First-principles data

GW (G0W0 from HSE06) gives MgIn2SnO6 in P-3m1 (fixed MgGa2SnO6 cell) an E_onset (α = 10 μm⁻¹) of 4.395 eV, a R(589 nm) of 10.20 %, a RI at 589 nm of 1.939, an extinction coefficient κ (λ = 589 nm) of 0.000, a RI at 193 nm of 1.982 and an extinction coefficient κ (λ = 193 nm) of 0.460.
r2SCAN predicts that Y2NiAg in P4/mmm has a main component V_zz of the EFG tensor at Y of -0.26 ×10²¹ V/m², an yttrium electric field gradient (EFG) asymmetry parameter of 0.00, a main component V_zz of the EFG tensor at Ni of 0.60 ×10²¹ V/m², a nickel electric field gradient (EFG) asymmetry parameter of 0.00, an absolute value of the nuclear quadrupole coupling constant of nickel of 2.37 MHz and a highest nuclear quadrupole resonance frequency of nickel of 1.18 MHz.